InCuY (No. 189) by DFT-r2SCAN -> crystallographic density D$_{x}$ 7.07 g cm⁻³, signed distance to the hull of all other phases (positive above) -37 meV/atom, cohesive energy 3.97 eV/atom, electronic DOS g(E$_{F}$) 0.37 per eV per atom
Cu$_{3}$Ti (No. 129) by DFT-r2SCAN -> crystallographic density D$_{x}$ 7.70 g cm⁻³, signed distance to the hull of all other phases (positive above) 80 meV/atom, cohesive energy 4.12 eV/atom, electronic DOS g(E$_{F}$) 0.39 per eV per atom
Bi$_{0.6}$Zr$_{0.4}$O$_{x}$ glass by r²SCAN+rVV10 (remark: a learned potential made the glass) -> dens. 7.411 g cm⁻³, elastic modulus (E) 67.506 GPa, ⟨CN_cation⟩ 5.595, mean bond length 2.211 Å, formation energy relative to the pure elements -2.335 eV/atom
Si-Y-O-N glass (cation ratio Si:Y = 70:30, N/(N+O) = 0.36) by r²SCAN+rVV10 (remark: a learned potential made the glass) -> dens. 3.584 g cm⁻³, elastic modulus (E) 120.927 GPa, ⟨CN_cation⟩ 4.714, mean bond length 1.956 Å, formation energy relative to the pure elements -2.508 eV/atom
Ta$_{3}$Ti$_{2}$B$_{6}$ (No. 38) by DFT-r2SCAN -> crystallographic density D$_{x}$ 10.24 g cm⁻³, signed distance to the hull of all other phases (positive above) 7 meV/atom, cohesive energy 7.36 eV/atom, electronic DOS g(E$_{F}$) 0.19 per eV per atom
Nb$_{2}$Ba$_{2}$Cs$_{3}$O$_{8}$ (No. 63) by r²SCAN+rVV10 -> crystallographic density D$_{x}$ 4.83 g cm⁻³, cohesive energy 5.57 eV/atom
MgY$_{2}$La$_{3}$ (No. 123) by DFT-r2SCAN -> crystallographic density D$_{x}$ 4.94 g cm⁻³
GaRuO4 (P21212) by DFT-r2SCAN -> crystallographic density D$_{x}$ 6.40 g cm⁻³, signed distance to the hull of all other phases (positive above) -4 meV/atom, cohesive energy 4.89 eV/atom